Calculated properties

With DD-RSH-CAM, we obtain for O vacancy in BaTa6O16 in Amm2 (site 2a at 0 0 0.19) (remark: further charges may be stable; By its imaginary polar vibration the perfect crystal would distort at 0 K, and these numbers are for the undistorted form) a (+/2+) thermodynamic transition level above the valence band edge of 4.27 eV and a (+/2+) thermodynamic transition level below the conduction band edge of 0.49 eV.
With r2SCAN+rVV10, we obtain for amorphous 66ZnO–17HfO₂–17SnO₂ (mol%) (remark: a learned potential made the glass) a volumetric mass density of 6.80 g/cm3.
With r2SCAN, we obtain for IrNi in #187 an enthalpy of formation of 0.05 eV per atom.
With r2SCAN with HSE06 band edges, we obtain for the Oᵢ defect in Dy₂OS₂ in #14 (remark: 4f levels left out) a (0/2+) thermodynamic transition level above the valence band edge of 0.45 eV, a (0/2+) thermodynamic transition level below the conduction band edge of 3.09 eV, a (2-/0) thermodynamic transition level above the valence band edge of 1.70 eV and a (2-/0) thermodynamic transition level below the conduction band edge of 1.84 eV.
Calculations on C₄HfSi₂Ti in #156 with LDA (remark: doubtful: it includes the strain energy of another functional's geometry) yield an enthalpy of formation of -0.11 eV per atom.
Calculations on MgN₂Ni₆Zn in #225 with r2SCAN yield a CIE L* of 66, a redness (a*) of 12, a CIE 1976 b* coordinate of -7 and a C*ab of 14.
With r2SCAN, we obtain for Au₂Cu₂Mg₂ScZr in #115 a volume-normalised absorption cross-section of a small spherical particle in water over 400–700 nm of 25 μm²/μm³ and a volume-normalised absorption cross-section of a small spherical particle in water over 700–1350 nm of 6.8 μm²/μm³.
Calculations on KTlF4 in P31 with HSE06 yield a theoretical Eg (direct) of 4.40 eV, a theoretical band gap with SOC of 4.34 eV and a theoretical minimum direct band gap with spin-orbit coupling of 4.38 eV.
Calculations on RbTlSiSe2S in C2/m with r2SCAN+rVV10 yield an average Rb Bader charge of 0.82 e, an average Tl Bader charge of 0.55 e, an average Si Bader charge of 2.44 e, an average Se Bader charge of -1.20 e and an average S Bader charge of -1.42 e.
With r2SCAN, we obtain for Pt₂TiZn in #59 a plasma energy ħω_p of 4.20 eV, a root-mean-square Fermi velocity of 5.40 ×10⁵ m/s, a ρ·λ of 15.6 ×10⁻¹⁶ Ω m², a smallest intraband plasma frequency of 3.10 eV, a highest plasma frequency ωp in any direction of 5.12 eV and a ρ × λ (best axis) of 10.6 ×10⁻¹⁶ Ω m².
With r2SCAN, we obtain for Al and Gd on each other's sites in GdAlO3 perovskite in Pnma (charge: 0) (remark: ends as another defect, in which an exchanged atom lies far from the site that it was given) a formation energy of a close antisite pair of 5.52 eV.
Calculations on the (112) surface of MoMn2B4 in Immm (ending in B over MnB) with r2SCAN yield a work function of 4.75 eV.
Calculations on C5H10N2O7P2 in P-1 with r2SCAN+rVV10 yield a hole mass 12° off the a-axis of 4.1 m0, a m*h (9° off [011̄]) of 6.8 m0 and an effective hole mass at 22 degrees from the direction perpendicular to the a–c plane of 18 m0.
With r2SCAN, we obtain for the 99Ru Mössbauer spectrum of Ac2CuRuO6 in I4/m a ruthenium isomer shift referenced to metallic ruthenium of -0.21 mm/s, a Ru quadrupole coupling constant of 0.49 mm/s, a Vzz at the Ru nucleus of 6.32 ×10²¹ V/m² and an electric field gradient asymmetry η at the ruthenium nucleus of 0.00.
Calculations on Cl₄CuGa in #82 with PBEsol yield a wavenumber of the lowest-lying optical phonon at the Brillouin zone centre (negative if imaginary) of 53.11 cm^-1, a direction-averaged optical dielectric constant of 3.391, a n_avg (long-wavelength limit, mean over directions) of 1.841 and a signed birefringence (nε − nω) of 0.082.
With r2SCAN+U, we obtain for Co₂CrO₅ in #15 an elastic stiffness constant C11 of 345 GPa, an elastic stiffness constant C12 of 124 GPa, an elastic stiffness constant C13 of 126 GPa, an elastic stiffness constant C22 of 426 GPa, an elastic stiffness constant C23 of 125 GPa and an elastic stiffness constant C33 of 415 GPa.
With r2SCAN, we obtain for FeMnZn₂ in #65 a net magnetic moment μ of 1.46 μB per atom.
Calculations on CrPt₃Si₄Y₂ in #115 with r2SCAN yield an absolute local spin moment on Cr including SOC of 2.73 μ_B.
With PET-OMAD-S (machine-learned potential), we obtain for Ba₂S₅Y₂ in #46 a wavenumber of the lowest-lying optical phonon at the Brillouin zone centre (negative if imaginary) of 52.89 cm^-1.
Calculations on Al₂Ba₃In₄ in #12 with r2SCAN yield an elastic stiffness constant C11 of 59.0 GPa, an elastic stiffness constant C12 of 19.6 GPa, an elastic stiffness constant C13 of 19.7 GPa, an elastic stiffness constant C22 of 79.4 GPa, an elastic stiffness constant C23 of 22.5 GPa and an elastic stiffness constant C33 of 64.6 GPa.
With r2SCAN, we obtain for Co₃Fe₂Mn in #123 a spontaneous magnetization of 2.36 T and a spin polarization at the Fermi level of 78 %.
Calculations on PbZn3SSe3 in Pmm2 (+1% uniaxial strain along [010]) with HSE06 yield a theoretical E_gap of 1.41 eV.
Calculations on SbTe in #164 with r2SCAN+rVV10 yield a closest Sb–Sb contact distance of 2.92 Å and a nearest-neighbour Sb–Te distance of 3.00 Å.
With PBEsol on HSE06 bands, we obtain for n-type carriers in rock salt MgO a carrier drift mobility (300 K) of 320 cm²/Vs, a weighted mobility μw at 300 K of 68 cm²/Vs, a carrier diffusion coefficient at 300 K of 8.3 cm²/s, a momentum scattering time (300 K) of 66 fs, an acoustic-phonon resistivity share ρac/ρ to the nearest 5% of 5 and a conductivity mass (300 K) of 0.37 m0.